compound, symmetry, system, method, remark, result
orthorhombic Pt2O3, "Cmmm, orthorhombic", -, r²SCAN, -, density ρ 12.22 g/cm3; formation energy with respect to competing phases 170 meV per atom; crystal binding energy relative to isolated atoms 4.40 eV/atom; density of states at the Fermi energy 0.53 per eV per atom
triclinic KGe2VCl8, "P-1, triclinic", -, r2SCAN+U+rVV10, -, EFG V_zz (K) -1.13 ×10²¹ V/m²; η of the EFG at K 0.16; K quadrupolar coupling constant C_Q (absolute value) 1.65 MHz; highest K NQR frequency 0.829 MHz; EFG V_zz (Ge) -17.3 ×10²¹ V/m²; η of the EFG at Ge 0.19
K2Te, Fm-3m, Sb on Te's site, r2SCAN+rVV10 with HSE06 band edges, -, number of unpaired electrons (q = +1) 2; number of unpaired electrons (q = 0) 1; number of unpaired electrons (q = -1) 0.00
cubic MnW, "Pm-3m, cubic", "double counting: fixed, bands: pbesol, kelvin: 600", "PBEsol+DMFT at 600 K with a fixed double counting, paramagnetic", -, calculated paramagnetic-phase band gap from dynamical mean-field theory 0.0 eV; correlation-induced mass enhancement calculated with DMFT 1.95; DMFT Sommerfeld coefficient C_el/T per formula unit 22.0 mJ/(mol K²); largest screened local moment along one axis from paramagnetic DMFT 0.93 μB; maximum instantaneous local moment along a single axis (DMFT) 2.07 μB
rhombohedral Ag7Sb9O25, "R3m, rhombohedral", -, r²SCAN, -, energy above the convex hull 46 meV per atom; crystal binding energy relative to isolated atoms 3.94 eV/atom; density ρ 6.91 g/cm3; spin-orbit-corrected formation energy per atom -1.145 eV/atom
ZrOHI, R-3m, -, MACE-MPA-0+D3(BJ) (machine-learned potential), -, formation enthalpy -1.8 eV/atom
trigonal MnKSbI6, "P312, trigonal", "(11-20) face, 3.8 Å slab", r2SCAN+rVV10, doubtful: the result may have an error that comes from the set-up or the analysis, maximum spin magnetic moment on a single atom 4.522 μB
ScCrF6, Fm-3m, "(110) surface, ending in half a plane of F over ScCrF2, from the bulk band edges", r2SCAN+U, -, surface ionization potential 9.3 eV
orthorhombic MoRuScCdBa4O12, "Pmmn, orthorhombic", -, r2SCAN+U+rVV10, -, K_0 150 GPa
rhombohedral Cu3Li2KAs2, "R-3m, rhombohedral", -, r2SCAN + SOC, -, valence-band spin splitting 0.00 meV; valence-band spin-splitting coefficient α 0.00 eV Å; CB spin splitting 0.00 meV; spin-splitting parameter α of the conduction band 0.00 eV Å
alpha-Ga4GeO8, "C2/m, monoclinic", germanium self-interstitial (Ge_i), DD-RSH-CAM, further charges may be stable, charge-state transition level (+2/+4) referenced to the VBM 3.46 eV; charge-state transition level (+2/+4) under the CBM 2.49 eV; charge-state transition level (0/+2) referenced to the VBM 4.93 eV; charge-state transition level (0/+2) under the CBM 1.02 eV
BN, -, "interstitial argon (Ar_i) diffusion, zinc-blende, charge state 0", RPA+ on HSE06's orbitals, this method missed its lab check, migration energy for three-dimensional diffusion 1.22 eV
tetragonal FeCeGe3, "I4mm, tetragonal", -, r²SCAN, -, density ρ 7.40 g/cm3; formation energy with respect to competing phases 18 meV per atom; crystal binding energy relative to isolated atoms 4.48 eV/atom; density of states at the Fermi energy 0.50 per eV per atom
tetragonal CdMgSi2As4, "I-4, tetragonal", -, BLYP, -, mean atomic volume 26 Å^3/atom
tetragonal BiTi7, "I4/mmm, tetragonal", -, r²SCAN, -, total magnetic moment per atom 0.0 μB per atom
orthorhombic Sc2SrS4, "Pnma, orthorhombic", -, Boltzmann equation in r2SCAN, -, "relative coherence contribution to the lattice thermal conductivity at 300 K (r2SCAN) 8.67 %; κ_L,max/κ_L,min at 300 K (r2SCAN, BTE) 2.18; lowest principal lattice thermal conductivity at 300 K from the phonon Boltzmann equation with r2SCAN force constants 2.71 W/m-K; mean fractional phonon linewidth ⟨Γ/ω⟩ at T = 300 K from r²SCAN 1.4 %; orientation-averaged phonon thermal conductivity at 300 K from r²SCAN Boltzmann transport calculations 3.79 W/m-K"
As2Te3 (001) with a rock-salt NbN (100) overlayer, -, -, r2SCAN+rVV10, this method failed a lab check: work of separation, separation work 1.27 J m-2
hexagonal ZnTi6Te2, "P-62m, hexagonal", -, r²SCAN, -, Drude plasma energy ħΩ_p 1.56 eV; rms band velocity at the Fermi level 1.98 ×10⁵ m/s; ρλ 42.5 ×10⁻¹⁶ Ω m²; smallest intraband plasma frequency 1.33 eV; largest principal plasma frequency 1.95 eV; ρλ along the most favorable axis 30.0 ×10⁻¹⁶ Ω m²
GdMgZn2N16H32Cl8, C2/m, -, r2SCAN+rVV10, -, maximum local magnetic moment 7.24 μB; magnetic polarization J 0.00 T; E(lowest non-FM order) − E(FM) -2 meV per magnetic atom
tetragonal Co2LaB2, "I4/mmm, tetragonal", -, DFT-LDA, -, formation enthalpy -0.5 eV/atom
tetragonal Cr4CaC4, "I4/m, tetragonal", -, r²SCAN, -, magnetic polarization J 0.36 T; spin polarization at E_F 13 %
monoclinic TaSn6OF15, "Cc, monoclinic", -, r²SCAN, -, calculated smallest direct gap 3.94 eV; bandgap calculated with spin–orbit coupling (SOC) 3.87 eV
monoclinic K3GeSe3, "C2/m, monoclinic", at 300 kelvin, r2SCAN+rVV10, -, phonon frequency below which 50% of the heat is carried for a grain size of 100 nm 34 cm^-1; phonon frequency below which 90% of the heat is carried for a grain size of 100 nm 121 cm^-1
monoclinic CrTa5, "C2/m, monoclinic", -, HSE, -, calculated E_gap 0.0 eV